{"compound": "BaTeO3", "space_group": "Pnma", "method": "r²SCAN shifted to the HSE06 gap", "n_a(589 nm)": 1.89, "RI at 589 nm (along b)": 1.98, "RI at 589 nm (along c)": 1.97}
{"compound": "triclinic C₁₆H₁₄S₂", "space_group": "P-1", "method": "r²SCAN+rVV10 shifted to the HSE06 gap", "n(589 nm) at 36° from the b axis": 1.79, "n(589 nm) at 5° from c": 1.81, "refractive index at 589 nm for light polarized at 36° to a": 1.91}
{"compound": "orthorhombic Ba₂VN₃", "space_group": "Cmce", "method": "r²SCAN shifted to the HSE06 gap", "n_a(589 nm)": 2.77, "RI at 589 nm (along b)": 2.76, "RI at 589 nm (along c)": 2.82}
{"compound": "monoclinic SRO", "space_group": "P2₁/m", "method": "r²SCAN shifted to the HSE06 gap", "refractive index at 589 nm for light polarized at 20° to a": 2.18, "RI at 589 nm (along b)": 2.57, "n(589 nm) at 32° from c": 2.60}
{"compound": "FrCaPS4", "space_group": "P21/m", "method": "r²SCAN+rVV10 shifted to the HSE06 gap", "n(589 nm) at 48° from c": 2.11, "RI at 589 nm (along b)": 2.13, "refractive index at 589 nm for light polarized at 28° to a": 2.16}
{"compound": "trigonal ErInSnCl₆", "space_group": "P312", "method": "r²SCAN+rVV10 shifted to the HSE06 gap", "n(E ⊥ c) at 589 nm": 2.04, "RI at 589 nm (along c)": 1.98}
{"compound": "orthorhombic CsNa₂AuO₂", "space_group": "Pnnm", "method": "r²SCAN shifted to the HSE06 gap", "n_a(589 nm)": 1.98, "RI at 589 nm (along b)": 2.03, "RI at 589 nm (along c)": 1.91}
{"compound": "tetragonal CuGaCl₄", "space_group": "P-42c", "method": "r²SCAN shifted to the HSE06 gap", "n(E ⊥ c) at 589 nm": 1.79, "RI at 589 nm (along c)": 1.82}